First-principles data

[r2SCAN meta-GGA] orthorhombic Ir4RhV (Cmmm): ε″ (interband, 0.5 eV) = 147, ε″ (interband, 0.75 eV) = 119, ε″ (interband, 1 eV) = 75, ε″ (interband, 1.25 eV) = 69, ε″ (interband, 1.5 eV) = 56, ε″ (interband, 2 eV) = 46
[r2SCAN meta-GGA] tetragonal ordered YMg0.5Zn3.5 (P-4m2): ε″ (interband, 3 eV) = 11, ε″ (interband, 5 eV) = 5.9